At the PBEsol level, hexagonal La3IrCuNiAl3 [#189] shows an electronic density of states near the Fermi level (within about 0.4 eV) of 0.690 states/eV per atom. At the r2SCAN+U+rVV10 level, orthorhombic MnBr2Cl [#52] shows a dNN(Mn–Cl) of 2.43 Å and a dNN(Mn–Br) of 2.47 Å. According to r2SCAN, Pd2Al [Pnma] has a calculated energy gap of 0.0 eV. According to r2SCAN+rVV10, rhombohedral PbAs2Te4 [#166] (fixed GeAs2Te4 cell) has a wavenumber of the lowest-lying optical phonon at the Brillouin zone centre (negative if imaginary) of 40.81 cm^-1. At the r2SCAN level, tetragonal ZrTi2Ru [#123] shows an avg. Im ε_inter for λ from 800 to 2500 nm of 37. According to r2SCAN, weberite-type La3TaO7 [#63] has a volume of 15 Å^3/atom. According to LDA, a neutral vacant Y site (site 1 of 3) in rhombohedral Y5Zr3N8 [#166] (32 atoms per supercell) has an electronic density of states near the Fermi level (within about 0.4 eV) of 0.135 states/eV per atom. At the HSE06 level, orthorhombic Sn2Te2Se [#36] (-2.25% [100] uniaxial strain) shows a calculated energy gap of 0.0 eV. According to r2SCAN, RhIrZn4Ge2 [P-6m2] has a volume of 15 Å^3/atom. According to r2SCAN with HSE06 band edges, a Nb/β-Ga2O3(100) Schottky junction (remark: this method failed its lab check) has a Schottky barrier to the conduction band of 0.16 eV and a Schottky barrier to the valence band of 4.03 eV. At the r2SCAN with HSE06 band edges level, O vacancy in Sr3Al3Ge2SbO14 [P321] (site 2d at 1/3 2/3 0.82, in the growth that favours it most) (remark: further charges may be stable) shows an E_f(q = +2, EF = E_VBM) of -3.54 eV, an E_f(q = +1, EF = E_VBM) of -1.14 eV and an E_f(q = 0, EF = E_VBM) of 0.87 eV. According to r2SCAN + spin-orbit coupling, monoclinic Sc2Te3 [#12] (remark: The undoped crystal's own electrons and holes change the coefficient by 10 μV/K or more up to 10¹⁹ per cm³ at 300 K, up to 10²⁰ at 600 K and up to 10²⁰ at 900 K, and the second set's often at heavier doping and lower temperature too. Those values, of which some even have their sign reversed, hang on the overlap, and on giving electrons and holes the same relaxation time. r2SCAN can close a real gap. HSE06 gives these bands a gap of 0.22 eV) has an intrinsic S(300 K) along the σ_max axis of -21 μV K⁻¹, an intrinsic S(600 K) along the σ_max axis of -22 μV K⁻¹, an intrinsic S(900 K) along the σ_max axis of -19 μV K⁻¹, a thermoelectric power of the undoped crystal along its second-best conducting axis at 300 K of -26 μV K⁻¹, a thermoelectric power of the undoped crystal along its second-best conducting axis at 600 K of -13 μV K⁻¹ and a thermoelectric power of the undoped crystal along its second-best conducting axis at 900 K of -5 μV K⁻¹. At the r2SCAN+rVV10 with HSE06 band edges level, hexagonal BN(0001) with a PtTe(0001) overlayer (remark: this method failed a lab check: a barrier's change between two metals on one substrate) shows a Schottky barrier to the conduction band of 3.32 eV and a Schottky barrier to the valence band of 2.20 eV. At the r2SCAN level, cubic Cu3PSe4 [#215] (biaxially strained by -0.5% in the (001) plane) shows a wavenumber of the lowest-lying optical phonon at the Brillouin zone centre (negative if imaginary) of 57.39 cm^-1. According to r2SCAN+rVV10, Cmc21 Zn2PN3(100) on P-31m SrSb2O6(10-11) has an interfacial work of separation of 1.57 J m-2, a closest atomic contact across the interface of 1.95 Å and an interfacial dipole energy of -0.47 eV. According to r2SCAN, rhombohedral YWN3 [#161] has an electron band mass of 0.68 mₑ. At the PBEsol level, cubic CaYCuAl [#216] (fixed CaYCuGa cell) shows a wavenumber of the lowest-lying optical phonon at the Brillouin zone centre (negative if imaginary) of 82.84 cm^-1. According to r2SCAN+D3(BJ)-ATM, ZrWSn2Se4S4 [P-1] has an electronic density of states near the Fermi level (within about 0.4 eV) of 0.394 states/eV per atom. At the BEEF-vdW level, pyrochlore La2Hf2O7 shows a cell length a of 10.861 Å. In the lab, it shows a = 10.78 Å (pyrochlore). According to r2SCAN, orthorhombic NaLiLa2S4 [#74] has an energy separation between the two highest valence bands of 0.00 eV. At the r2SCAN level, MnNi4Pt5 [Pmmm] shows a calculated energy gap of 0.0 eV. At the CCSD(T) embedded in RPA+ level, P migration by the interstitial mechanism in HfSiO4 (zircon-type, charge +5) (remark: r2SCAN's barrier changed by -0.31 eV from the smaller supercell to the larger, so it may not be converged in the cell's size; In r2SCAN a form with the displaced host atom further from the guest, or the host further rearranged, lies up to 0.6 eV below the lowest compact form; r2SCAN's value in the smaller cell, where this and the later corrections are taken, differs from the larger cell's by 0.31 eV; this method missed its lab check) shows a [0 0 1] migration barrier of 1.49 eV. At the r2SCAN+rVV10 with HSE06 band edges level, a Zn antisite on the Te site in orthorhombic ZnBeTe2 [#31] (Wyckoff site 2a, x = 0, y = 0.86, z = 0.23) shows an unpaired-electron count n_unp at a net charge of +2 of 0.00, an unpaired-electron count n_unp at a net charge of +1 of 1, an unpaired-electron count n_unp at a net charge of 0 of 0.00, an unpaired-electron count n_unp at a net charge of -1 of 1 and an unpaired-electron count n_unp at a net charge of -2 of 0.00. At the LDA level, monoclinic Pd4AgAu2 [#12] shows an electronic density of states near the Fermi level (within about 0.4 eV) of 1.101 states/eV per atom. According to r2SCAN+U, guyanaite (CrO(OH)) [#31] (T = 300 K) has a phonon thermal conductivity of 51 W m⁻¹ K⁻¹, a lattice thermal conductivity κ_pure of isotopically pure material of 52 W m⁻¹ K⁻¹, a lattice thermal conductivity κL for 100 nm grains of 25 W m⁻¹ K⁻¹, a lattice contribution to the thermal diffusivity of 17 mm²/s, a ρc_v of 2.93 MJ/(m³ K) and a heat-capacity-weighted anharmonic linewidth (% of frequency) of 0.45. According to r2SCAN, orthorhombic CaNiPdAl5 [#44] has a Ni NQCC (absolute value) of 4.86 MHz, a maximum nickel nuclear quadrupole resonance (NQR) frequency of 2.43 MHz, an electric field gradient Vzz at Pd of -1.31 ×10²¹ V/m², an electric field gradient asymmetry η at the palladium nucleus of 0.91, a Pd NQCC (absolute value) of 20.9 MHz and a maximum palladium nuclear quadrupole resonance (NQR) frequency of 5.62 MHz. At the MS1 level, monoclinic ZrSnPtSeS5 [#8] shows an electron band mass of 0.96 mₑ. According to r2SCAN, Y_Co at the CoSi2(001)/Si(001) interface with 0.5 ML Co (1.69×10¹⁴ cm⁻²) (remark: another sort of site lies lower; a lone dopant may differ; an idealized interface; this method failed its lab check) has an electron SBH of 0.07 eV and a hole barrier height of 0.71 eV. At the PBEsol level, KMgBi [P4/nmm] shows a wavenumber of the lowest-lying optical phonon at the Brillouin zone centre (negative if imaginary) of 54.41 cm^-1. According to r2SCAN+rVV10 with HSE06 band edges, a Si antisite on the Se site in orthorhombic Ca2SiSe4 [#62] (crystallographic site 8d, x/a = 0.17, y/b = 0.54, z/c = 0.26) (remark: further charges may be stable) has a (+4/+2) thermodynamic transition level above the valence band edge of 0.43 eV, a (+4/+2) thermodynamic transition level below the conduction band edge of 3.02 eV, a (+2/+1) thermodynamic transition level above the valence band edge of 0.91 eV, a (+2/+1) thermodynamic transition level below the conduction band edge of 2.54 eV, a (+1/0) thermodynamic transition level above the valence band edge of 1.33 eV and a (+1/0) thermodynamic transition level below the conduction band edge of 2.12 eV. According to HSE06 + spin-orbit coupling, BiScSe3 [R3m] has a ratio of a-axis electrical conductivity to relaxation time at 300 K without doping of 4.3e-06 ×10¹⁸ per Ω m s, a ratio of a-axis electrical conductivity to relaxation time at 600 K without doping of 0.0058 ×10¹⁸ per Ω m s, a ratio of a-axis electrical conductivity to relaxation time at 900 K without doping of 0.087 ×10¹⁸ per Ω m s, a σcc/τ at zero doping and T = 300 K of 4.8e-06 ×10¹⁸ per Ω m s, a σcc/τ at zero doping and T = 600 K of 0.0052 ×10¹⁸ per Ω m s and a σcc/τ at zero doping and T = 900 K of 0.065 ×10¹⁸ per Ω m s. At the r2SCAN level, tetragonal ordered Ag3Ga0.25Al0.75 [#123] shows a volume of 17 Å^3/atom.